Computed values

According to HSE06+D3, ZnAl2GeSb4 (I-42m) has an enthalpy of formation of -0.08 eV atom⁻¹. At the DD-RSH-CAM level, an In_Sn center in HfSnSi2O7 (C2) shows a (+/−) defect level above the top of the valence band of 2.91 eV and a (+/−) defect level below the bottom of the conduction band of 2.27 eV.